DFT results

According to DFT-r2SCAN, NiZr$_{8}$ (space group I4/mmm) has an average DOS within approximately ±0.2 eV of the Fermi level of 1.371 states/eV per atom.